Calculated properties

r2SCAN run on SrCaAs2 [P-62m] (remark: signs depend on the cell's orientation) finished: second-order NLO tensor element d11 = 3.88 pm/V
r2SCAN+rVV10 run on Sr2CaGeN [No. 123] finished: interband ε2 at 3 eV = 6.5, interband ε2 at 5 eV = 4.0
r2SCAN+rVV10 run on dipotassium diselenide [No. 189] finished: electron occupation of the 3p subshell per potassium atom = 6.0, normalized first moment of the occupied K 3p projected density of states about the VBM = -13.60 eV, electron occupation of the 4p subshell per selenium atom = 4.8, normalized first moment of the occupied Se 4p projected density of states about the VBM = -1.81 eV
r2SCAN run on α-strontium metatantalate finished: electron Fröhlich coupling constant α = 3.17, binding energy of the large electron polaron = 245.8 meV, effective mass of the large electron polaron = 2.669 m_0, Fröhlich hole–LO-phonon coupling constant α = 7.82, high-frequency dielectric constant ε∞ used in the polaron model = 4.47, static dielectric constant used in the polaron calculation = 46.3
r2SCAN run on SrBi2B4O10 [No. 2], (01-1) facet, O termination above O and Bi finished: surface energy γ = 0.59 J/m^2
r2SCAN run on Nb4Ga2N [No. 55] finished: partial DOS of Nb 4d states at EF per eV and Nb atom = 0.64, partial DOS of Ga 4s states at EF per eV and Ga atom = 0.008, partial DOS of Ga 4p states at EF per eV and Ga atom = 0.097, partial DOS of N 2p states at EF per eV and N atom = 0.046
r2SCAN run on ZrAu3 [No. 59] finished: λ_dip (reflectance) = 420 nm, dip reflectivity R_dip = 39 %
r2SCAN run on C11b Cr2Al, In(Al) center, site fraction 1/9 finished: cell length a = 2.941 Å, c lattice constant = 8.723 Å, mean dopant-site bond length (CN = 14) = 2.778 Å, volume change per atom = 1.859 %